| formula | space group | theory | result |
|---|---|---|---|
| monoclinic CsAg₂AuS₂ | C2/m | r2SCAN+rVV10 | nearest-neighbour bond length d(Au–S) 2.33 Å; nearest-neighbour bond length d(Ag–S) 2.39 Å; nearest-neighbour bond length d(Cs–S) 3.61 Å |
| tetragonal Sc₂Rh₅InGe₂ | P4/mbm | DFT (r2SCAN) | nearest-neighbour bond length d(Rh–Ge) 2.43 Å; nearest-neighbour bond length d(Sc–Ge) 2.71 Å; nearest-neighbour bond length d(Rh–In) 2.76 Å |